DFT results

With r²SCAN, we obtain for CuScSeS (C2/m, no. 12) an energy above hull (E_hull) of 1 meV per atom, an energy of cohesion of 4.74 eV atom⁻¹ and a density of 4.65 g/cm3. With r2SCAN+SOC, we obtain for Sr2Sn(Se4)(OH)6·6H2O (P-1, no. 2) (remark: The undoped crystal's own electrons and holes change the coefficient by 10 μV/K or more up to 10¹⁸ per cm³ at 600 K and up to 10¹⁹ at 900 K, and the second set's often at heavier doping and lower temperature too. Those values, of which some even have their sign reversed, hang on the gap, and on giving electrons and holes the same relaxation time. r2SCAN usually makes a gap too narrow. HSE06 gives these bands a gap of 1.45 eV) an intrinsic σ/τ along the most conductive axis at 600 K of 0.012 ×10¹⁸ per Ω m s, an intrinsic σ/τ along the most conductive axis at 900 K of 0.26 ×10¹⁸ per Ω m s, a second-largest principal value of intrinsic σ/τ at 600 K of 0.0036 ×10¹⁸ per Ω m s, a second-largest principal value of intrinsic σ/τ at 900 K of 0.068 ×10¹⁸ per Ω m s, a smallest principal value of intrinsic σ/τ at 600 K of 3.4e-05 ×10¹⁸ per Ω m s and a smallest principal value of intrinsic σ/τ at 900 K of 0.00062 ×10¹⁸ per Ω m s. With r²SCAN, we obtain for Y4Ga2C (I4/mmm, no. 139) a centroid of the occupied C 2p PDOS (E_F = 0) of -2.28 eV. With r2SCAN+SOC, we obtain for Ca5As4 (Cmce, no. 64) (remark: The undoped crystal's own electrons and holes change the coefficient by 10 μV/K or more up to 10¹⁹ per cm³ at 600 K and up to 10²⁰ at 900 K, and the second set's often at heavier doping and lower temperature too. Those values, of which some even have their sign reversed, hang on the gap, and on giving electrons and holes the same relaxation time. r2SCAN usually makes a gap too narrow. HSE06 gives these bands a gap of 0.80 eV) an electrical conductivity per relaxation time σ/τ of the undoped material at 300 K of 0.00055 ×10¹⁸ per Ω m s, an electrical conductivity per relaxation time σ/τ of the undoped material at 600 K of 0.14 ×10¹⁸ per Ω m s and an electrical conductivity per relaxation time σ/τ of the undoped material at 900 K of 1.0 ×10¹⁸ per Ω m s. With r²SCAN, we obtain for Ta3AuN (Cmcm) a formation enthalpy of -0.61 eV atom⁻¹. Calculations on C10H9BrN2O3 (P-1, no. 2) with r2SCAN+rVV10 yield a formation enthalpy of -0.23 eV atom⁻¹. Calculations on Sn(BF4)F (Cc, no. 9) with r2SCAN+rVV10 (remark: without LO-TO splitting) yield a highest optical phonon frequency at Γ of 1145 cm⁻¹. With MS0, we obtain for ordered Zr0.5Hf0.5SiBi (P4mm, no. 99) a theoretical band gap of 0.00 eV.